First-principles data

SrRuSi [P4/nmm] | r²SCAN | magnetic moment 0.00 μB per formula unit
Na2CaMgF6 [P21/c] | r²SCAN | magnetic moment 0.00 μB per formula unit
Li4CdGe2TeSe6 [C2] | r²SCAN | magnetic moment 0.00 μB per formula unit
Fe4S3 [R3c] | r²SCAN+rVV10 | magnetic moment 0.00 μB per formula unit
Mn3FePt4 [P4/mmm] | PBEsol (remark: not the ground state) | magnetic moment 15.80 μB per formula unit
Sc4MgSi2 [C2/m] | r²SCAN (remark: the magnetic order is undecided) | magnetic moment 0.38 μB per formula unit
cobalt monophosphide [Pnma] | revPBE+D3 | magnetic moment 0.00 μB per formula unit
Rb2PdVBr6 [P4/mmm] | r²SCAN | magnetic moment 0.00 μB per formula unit
FeCoGa [P-3m1] | r²SCAN | magnetic moment 3.92 μB per formula unit
DyCu4Al8 [I4/mmm] | r²SCAN (remark: 4f moments left out) | magnetic moment 0.00 μB per formula unit
cesium monouranate [I4/mmm] | r²SCAN | magnetic moment 0.00 μB per formula unit
ZrTaCo2 [Pmmn] | PBEsol | magnetic moment 0.00 μB per formula unit